Crystal, Symmetry, Method, Unscreened free-carrier plasma energy ħω_p [eV], Smallest principal Drude plasma energy ħω_p [eV], Lowest plasmon energy [eV], Plasmonic FOM (−Re ε/Im ε) at 633 nm, Solar-weighted absorptance of an optically thick sample [%], Light transmittance τv of a 10 nm layer [%]
Y₂Au₄Zn, No. 12, r2SCAN meta-GGA, 4.08, 3.14, 11.36, 0.03, 43, 28